Calculations on Fd-3m C (100)/Cmcm La3TaO7 (100) with r2SCAN+rVV10 yield a shortest nearest-neighbour distance across the interface of 2.99 Å. Calculations on Ru-99 Mossbauer data on orthorhombic Ca2RuGa2 (Immm, no. 71) with r2SCAN yield a δ(Ru) relative to metallic Ru of -0.27 mm/s, a Ru quadrupole interaction eQV_zz of -0.24 mm/s, a zz component of the Ru electric-field-gradient tensor in its principal axis system of -3.15 ×10²¹ V/m² and an EFG asymmetry (Ru) of 0.54. Calculations on the inner-shell 3d electrons of Cd atoms in cubic ordered Cd0.25Zn0.75Se (P-43m, no. 215) (reference: cadmium, in space group 194) with r2SCAN yield a BE relative to the VBM of 404.25 eV, a core-level ΔEb of -0.95 eV, an initial-state contribution to the binding energy shift of -1.94 eV and a screening contribution to ΔEB of 0.99 eV. With r2SCAN, we obtain for tetragonal BaRuZnP (P4/nmm, no. 129) an orbital-resolved DOS at EF for Ba 5d (eV⁻¹ per Ba atom) of 0.63, an orbital-resolved DOS at EF for Ru 4d (eV⁻¹ per Ru atom) of 0.48, an orbital-resolved DOS at EF for Zn 3d (eV⁻¹ per Zn atom) of 0.005 and an orbital-resolved DOS at EF for P 3p (eV⁻¹ per P atom) of 0.15. With r2SCAN, we obtain for LiPt8Cu15 (Fmmm) a formation energy per atom of -0.19 eV/atom. With r2SCAN, we obtain for monoclinic CaNb4O8 (Cm, no. 8) a bulk elastic modulus of 177 GPa. Calculations on substitutional Fe on the Er site in orthorhombic CsErCdTe3 (Cmcm, no. 63) with r2SCAN+rVV10 with HSE06 band edges yield a ZPL position for electron capture by a center of charge 0 of 1.54 eV, a relaxation energy for electron capture in charge state 0 of 0.24 eV, an avg. phonon energy (e⁻ capture at q = 0) of 13 meV, a lower bound on the HR factor for electron capture at charge 0 of 18.1, a classical electron capture barrier for charge state 0 of 1.71 eV and a luminescence peak if a centre of charge 0 captures an electron radiatively of 1.29 eV. Calculations on electrons in Rh(SO4)F (P-1) with r2SCAN with spin–orbit coupling yield a Seebeck coefficient at 300 K and a carrier concentration of 1e+18 cm⁻³ of -714 uV/K, a Seebeck coefficient at 300 K and a carrier concentration of 1e+19 cm⁻³ of -516 uV/K, a Seebeck coefficient at 300 K and a carrier concentration of 1e+20 cm⁻³ of -321 uV/K and a Seebeck coefficient at 300 K and a carrier concentration of 1e+21 cm⁻³ of -146 uV/K. With r2SCAN, we obtain for orthorhombic SrPdIn4 (Cmcm, no. 63) an elastic tensor component C11 of 97.8 GPa, an elastic tensor component C12 of 29.0 GPa, an elastic tensor component C13 of 50.0 GPa, an elastic tensor component C22 of 103 GPa, an elastic tensor component C23 of 35.6 GPa and an elastic tensor component C33 of 77.2 GPa. Calculations on monoclinic Sn2S3 (P21/m, no. 11) with HSE06 yield a calculated lowest direct bandgap of 1.20 eV, a calculated Eg (with SOC) of 0.95 eV and a calculated minimum direct band gap with spin-orbit coupling of 1.20 eV. Experimentally, Sn2S3 (Pnma) has a band gap of 1.09 eV. Calculations on a Cmcm ZrSi2 (021) contact on Pnnm RuSb2 (010) with r2SCAN+rVV10 with HSE06 band edges (remark: this method failed a lab check: a barrier's change between two metals on one substrate) yield an n-type Schottky barrier of -0.10 eV and a p-type Schottky barrier of 0.62 eV. Calculations on tetragonal YZrAs (P4/nmm, no. 129) with PBEsol yield a frequency of the lowest Γ-point optical mode (negative values denote imaginary frequencies) of 114.4 cm-1, a phonon-limited basal-plane resistivity at 300 K of 32.72 micro-ohm cm, an e-ph resistivity at 300 K (I ∥ c) of 109.3 micro-ohm cm, a dimensionless electron–phonon coupling λel-ph of 0.434 and an electron mean free path at 300 K of 3.505 nm. With HSE06, we obtain for cubic Mn2FeGa (Fm-3m, no. 225) a calculated band gap Eg of 0.00 eV. Calculations on KNpSnCl6 (P-31c) with r2SCAN+U yield a depth of the opposite-spin VBM below the overall VBM of 0.97 eV and an E_CBM(opposite spin) − E_CBM of 0.59 eV. With LDA, we obtain for Sr2CoZnO2S2 (P3m1) a net magnetization of 0.37 Bohr magnetons per atom. Calculations on PdPtTe3 (R-3m) with r2SCAN+rVV10 yield an orbital-resolved DOS at EF for Pd 4d (eV⁻¹ per Pd atom) of 0.25, an orbital-resolved DOS at EF for Pt 5d (eV⁻¹ per Pt atom) of 0.13, an orbital-resolved DOS at EF for Te 5s (eV⁻¹ per Te atom) of 0.020 and an orbital-resolved DOS at EF for Te 5p (eV⁻¹ per Te atom) of 0.34. With r2SCAN, we obtain for perovskite LaErO3 a high-frequency dielectric constant of 4.26, an index of refraction (n) of 2.07, a birefringence of 0.057, a sub-gap reflectivity R of 0.121 and an optical polarizability of 9.27 Å³ per formula unit. With r2SCAN, we obtain for Ni3Te2 (P21/m) a r2SCAN-calculated adhesion work W_adh at the interface with MgO(001) of 0.12 J/m², a r2SCAN interfacial energy with MgO(001) of 1.28 J/m² and a wetting ratio on MgO(001) (r2SCAN) of 0.20. With r2SCAN with spin–orbit coupling, we obtain for hole-type charge carriers in beta-BaB4O7 a Seebeck coefficient at 300 K and a carrier concentration of 1e+18 cm⁻³ of 742 uV/K, a Seebeck coefficient at 300 K and a carrier concentration of 1e+19 cm⁻³ of 544 uV/K, a Seebeck coefficient at 300 K and a carrier concentration of 1e+20 cm⁻³ of 345 uV/K and a Seebeck coefficient at 300 K and a carrier concentration of 1e+21 cm⁻³ of 143 uV/K. Calculations on the Sr vacancy in tetragonal SrZnPF (P4/nmm, no. 129) with HSE06 yield a (−/0) acceptor level above the valence band of 0.05 eV, a (−/0) acceptor level below the conduction band of 1.66 eV, a (2−/−) double acceptor level above the valence band of 0.20 eV and a (2−/−) double acceptor level below the conduction band of 1.51 eV. With HSE06, we obtain for CrHf3S8 (R-3m) a calculated band gap Eg of 0.00 eV. Calculations on substitutional In on the Ti site in tetragonal BaSr3Ti4O12 (I4mm, no. 107) with the study of a defect (r2SCAN, along one configuration coordinate) yield a defect luminescence FWHM at 300 K of 0.58 eV and a total Huang-Rhys (HR) factor of the defect centre of 14.0. Calculations on cubic Ni21Sn2B6 (Fm-3m, no. 225) with r2SCAN yield a net magnetization of 0.05 Bohr magnetons per atom. Calculations on LaMg5Pd2 (Immm) with r2SCAN yield a mean net atomic charge of La from Bader analysis of 1.45 e, a mean net atomic charge of Mg from Bader analysis of 1.13 e and a mean net atomic charge of Pd from Bader analysis of -3.55 e.